Simulation summary

* La3Mg5 in Cmmm: r²SCAN cell volume 475.0 Å³, number of formula units Z 2
* TiO2(B) in C2/m: MACE-MPA-0 (machine-learned potential) cell volume V (24 atoms) 295.3 Å³